DFT results

With r²SCAN+rVV10, we obtain for Rb₃UNp₂S₆ [C2/m, monoclinic] an electrons per atom (filled shells, Np 5f) of 4.2, a band centre from the valence band top (filled shells, Np 5f) of -0.97 eV, an electrons per atom (filled shells, S 3p) of 4.8 and a band centre from the valence band top (filled shells, S 3p) of -3.65 eV.